DFT results

r2SCAN+rVV10 gives HfSTe (space group P3m1, no. 156) a cell volume V (3 atoms) of 79.53 Å³.
DFT (LDA) predicts that PtPdNi$_2$Si$_2$ (space group P3m1, no. 156) has a conventional cell volume of 76.74 Å³ and a number of formula units Z of 1.
DFT (PBEsol) gives IrNi$_5$Cu$_2$Al$_8$ (space group Cmmm, no. 65) a unit cell volume of 392.4 Å³, a number of atoms in the cell of 32 and a volume per atom of 12.26 Å³.
DFT (LDA) gives MgInAlTe$_4$ (space group I-4, no. 82) a unit cell volume (14 atoms) of 449.1 Å³.
r2SCAN+D4 gives Ag3PSe4 (space group I-42m) a unit cell volume of 395.8 Å³ and a number of atoms in the cell of 16.
RPBE gives ordered InSb$_{0.75}$As$_{0.25}$ (space group P-43m, no. 215) a unit cell volume (8 atoms) of 289.7 Å³ and a volume per atom of 36.21 Å³.
PBE+U predicts that K$_3$PtFeO$_4$ (space group Cmcm, no. 63) has a unit cell volume of 669.6 Å³, a number of formula units Z of 4 and a volume per atom of 18.60 Å³.
DFT (PBEsol) predicts that GdIr (space group P63/mmc) has a cell volume V of 89.60 Å³, a number of atoms in the cell of 4 and a volume per atom of 22.40 Å³.
r2SCAN+rVV10 predicts that KGeBr3 (space group R-3) has a unit cell volume (hexagonal axes, Z = 6) of 1070 Å³.
TM predicts that TaHfWMo (space group F-43m, no. 216) has a unit cell volume of 276.1 Å³ and a number of atoms in the cell of 16.
DFT (LDA) predicts that wurtzite ZnS (space group P63mc) has a unit cell volume of 73.83 Å³ and a number of formula units Z of 2.
SevenNet-l3i5 (machine-learned potential) gives Cu3AuLi6 (space group C2) a unit-cell volume (Z = 2) of 281.3 Å³.
GFN1-xTB (tight binding) predicts that ordered Si$_{0.5}$Ge$_{0.5}$ (space group P-6m2, no. 187) has a volume of the unit cell (8 atoms) of 185.4 Å³.
DFT (r2SCAN) predicts that RuSn$_2$ (space group I4/mcm, no. 140) has a unit-cell volume (Z = 4) of 234.9 Å³.
rev-vdW-DF2 gives TiW (space group P2$_1$/m, no. 11) a conventional cell volume of 64.12 Å³ and a number of formula units Z of 2.
mBEEF predicts that Sr$_2$WO$_5$ (space group C2, no. 5) has a cell volume V (16 atoms) of 284.2 Å³.
PET-OMat-S (machine-learned potential) gives YCd$_2$Si$_2$ (space group P-3m1, no. 164) a unit cell volume of 112.5 Å³ and a number of formula units Z of 1.
optB86b-vdW gives AlBN$_2$ (space group P-6m2, no. 187) a unit cell volume of 44.43 Å³, a number of formula units Z of 1 and a volume per atom of 11.11 Å³.
DFT (PBEsol) predicts that NaAlSe$_2$ (space group I-42d, no. 122) has a cell volume (Z = 4) of 413.5 Å³.
DFT (r2SCAN) predicts that IrCo$_2$ (space group C2/m, no. 12) has a conventional cell volume (Z = 4) of 146.1 Å³ and a volume per atom of 12.18 Å³.
LC-ωPBE predicts that lithium hydrogen difluoride (space group R-3m, no. 166) has a volume of the unit cell (hexagonal axes, Z = 3) of 102.2 Å³.
DFT (r2SCAN) gives RbBiInCl6 (space group F-43m) a unit-cell volume of 1238 Å³, a number of atoms in the cell of 36 and a volume per atom of 34.39 Å³.
DFT (r2SCAN) predicts that Lu2Si2O7 (space group C2/m) has a unit cell volume (22 atoms) of 275.8 Å³ and a volume per atom of 12.54 Å³.
CHGNet 0.3.0 (machine-learned potential) gives Ba$_2$BiTaO$_6$ (space group P4/mmm, no. 123) a unit cell volume (Z = 1) of 164.2 Å³.